DFT results

According to DFT-r2SCAN, VWAsP (#31) has an atomic volume of 15.0 Å3/atom.
At the DFT-r2SCAN level, substitutional O on the N site complexed with substitutional Si on the Al site in AlN shows a metastable (+/2+) charge transition level above the VBM of 3.36 eV and a metastable (0/+) charge transition level above the VBM of 3.17 eV.
According to DFT-r2SCAN, TaPt3 (#194) has a ρλ along the worst axis of 18.9 ×10⁻¹⁶ Ω m².
According to GLLB-SC, ordered Hf0.25Ti0.75O2 (#3) has a calculated band gap of 4.92 eV.